With HSE06, on r²SCAN+rVV10's cells, we obtain for hexagonal Cs1 Dy1 O2 [P6₃/mmc, hexagonal] (remark: 4f levels left out) a rate of change of the HSE06 band gap with pressure of 12.2 meV per GPa and a dE_g/d(ln V) (HSE06) of -1.11 eV.